First-principles data

Sc5Ge3 in P63/mcm
functional: PBE
unit cell volume: 324.6 Å³
number of formula units Z: 2

tetragonal MnB in No. 141
functional: PBE
unit cell volume (Z = 8): 132.6 Å³

orthorhombic AgAlS2 in No. 33
functional: r²SCAN
unit cell volume: 341.0 Å³
number of atoms in the cell: 16

orthorhombic LiBeF3 in No. 19
functional: PBE
unit cell volume (Z = 4): 243.0 Å³
volume per atom: 12.15 Å³